Computed values

With r2SCAN+rVV10 with HSE06 band edges, we obtain for a vacant Mo site (Va<sub>Mo</sub>) in MoMgTeO<sub>6</sub> (space group P2<sub>1</sub>2<sub>1</sub>2) a transition level above valence band (+2/+1) of 1.08 eV, a transition level below conduction band (+2/+1) of 3.11 eV, a transition level above valence band (+1/0) of 1.23 eV, a transition level below conduction band (+1/0) of 2.96 eV, a transition level above valence band (0/-2) of 1.70 eV and a transition level below conduction band (0/-2) of 2.49 eV.

Calculations on a vacant Mg site (Va<sub>Mg</sub>) in ordered Mg<sub>0.5</sub>Zn<sub>0.5</sub>Se (space group Pmc2<sub>1</sub>) with r2SCAN+rVV10 with HSE06 band edges yield a transition level above valence band (-1/-2) of 1.52 eV and a transition level below conduction band (-1/-2) of 1.48 eV.

Calculations on Si on the N site (Si<sub>N</sub>) in Si<sub>2</sub>CN<sub>4</sub> (space group Aea2) (Wyckoff position 8b at (0.03, 0.09, 0.06)) with DFT-HSE06 (remark: further charges may be stable) yield a transition level above valence band (+3/+1) of 1.21 eV, a transition level below conduction band (+3/+1) of 4.59 eV, a transition level above valence band (+1/0) of 2.76 eV, a transition level below conduction band (+1/0) of 3.03 eV, a transition level above valence band (0/-1) of 3.69 eV and a transition level below conduction band (0/-1) of 2.10 eV.

Calculations on a F substitutional on O (F<sub>O</sub>) in Sn<sub>3</sub>O<sub>4</sub> (space group P2<sub>1</sub>/c) (Wyckoff position 4e at (0.23, 0.68, 0.5)) with DFT-HSE06 yield a transition level above valence band (+1/-1) of 2.02 eV and a transition level below conduction band (+1/-1) of 0.49 eV.

With r2SCAN+rVV10 with HSE06 band edges, we obtain for Sb on Al's site in InAlSb2 (space group R3m) a transition level above valence band (+2/+1) of 0.12 eV, a transition level below conduction band (+2/+1) of 1.04 eV, a transition level above valence band (+1/0) of 0.50 eV and a transition level below conduction band (+1/0) of 0.66 eV.

Calculations on interstitial Ba in Ba4Sn3O10 (space group I4/mmm) with r2SCAN with HSE06 band edges (remark: further charges may be stable) yield a transition level above valence band (+2/+1) of 3.06 eV, a transition level below conduction band (+2/+1) of 0.06 eV, a transition level above valence band (+1/0) of 3.11 eV and a transition level below conduction band (+1/0) of 0.01 eV.

With DFT-HSE06, we obtain for a N substitutional on O (N<sub>O</sub>) in TeSeO<sub>4</sub> (space group Cc) (Wyckoff site 4a, x = 0.19, y = 0.39, z = 0.18) a transition level above valence band (+1/0) of 0.86 eV, a transition level below conduction band (+1/0) of 3.33 eV, a transition level above valence band (0/-1) of 0.92 eV and a transition level below conduction band (0/-1) of 3.27 eV.

Calculations on Ti on Y's site in YF3 (space group P63/m) with DFT-HSE06 (remark: further charges may be stable) yield a transition level above valence band (+1/0) of 4.26 eV, a transition level below conduction band (+1/0) of 6.17 eV, a transition level above valence band (0/-1) of 6.92 eV, a transition level below conduction band (0/-1) of 3.51 eV, a transition level above valence band (-1/-3) of 10.24 eV and a transition level below conduction band (-1/-3) of 0.19 eV.

Calculations on Si on the Mg site (Si<sub>Mg</sub>) in olivine-type Mg<sub>2</sub>SiS<sub>4</sub> (space group Pnma) (Wyckoff site 4a, x = 0, y = 0, z = 0) with r2SCAN with HSE06 band edges yield a transition level above valence band (+2/+1) of 1.64 eV, a transition level below conduction band (+2/+1) of 2.39 eV, a transition level above valence band (+1/0) of 1.95 eV and a transition level below conduction band (+1/0) of 2.08 eV.

With r2SCAN with HSE06 band edges, we obtain for interstitial In in InGaO3 (space group R-3) (remark: further charges may be stable) a transition level above valence band (+3/+2) of 3.27 eV, a transition level below conduction band (+3/+2) of 0.15 eV, a transition level above valence band (+2/+1) of 3.35 eV, a transition level below conduction band (+2/+1) of 0.07 eV, a transition level above valence band (+1/0) of 3.40 eV and a transition level below conduction band (+1/0) of 0.02 eV.

With DD-RSH-CAM, we obtain for H in an interstitial position (H<sub>i</sub>) in Mg<sub>5</sub>Rb<sub>2</sub>As<sub>4</sub> (space group Cmcm) a transition level above valence band (+1/-1) of 1.39 eV and a transition level below conduction band (+1/-1) of 1.03 eV.

Calculations on a Hf substitutional on Si paired with Cu in an interstitial position (Hf<sub>Si</sub>–Cu<sub>i</sub>) in low quartz (SiO<sub>2</sub>) with DFT-HSE06 yield a transition level above valence band (+2/+1) of 1.42 eV and a transition level below conduction band (+2/+1) of 6.37 eV.

With DD-RSH-CAM, we obtain for a Li substitutional on Mg (Li<sub>Mg</sub>) in Al<sub>2</sub>MgO<sub>4</sub> spinel (space group Fd-3m) (remark: further charges may be stable) a transition level above valence band (0/-1) of 2.65 eV and a transition level below conduction band (0/-1) of 6.65 eV.

With r2SCAN with HSE06 band edges, we obtain for a vacant Si site (Va<sub>Si</sub>) in TiSrSiO<sub>5</sub> (space group C2/c) a transition level above valence band (+1/-2) of 2.02 eV, a transition level below conduction band (+1/-2) of 2.50 eV, a transition level above valence band (-2/-4) of 2.07 eV and a transition level below conduction band (-2/-4) of 2.45 eV.

With DD-RSH-CAM, we obtain for a W substitutional on Sb (W<sub>Sb</sub>) in LaSb<sub>3</sub>O<sub>9</sub> (space group Cmcm) (8f lattice site located at 0, 0.38, 0.59) (remark: further charges may be stable) a transition level above valence band (+1/0) of 4.29 eV.

Calculations on a N substitutional on O paired with H in an interstitial position (N<sub>O</sub>–H<sub>i</sub>) in monoclinic Ga<sub>2</sub>O<sub>3</sub> with PBE0 yield a transition level above valence band (+3/+2) of 1.28 eV and a transition level above valence band (+2/0) of 1.55 eV.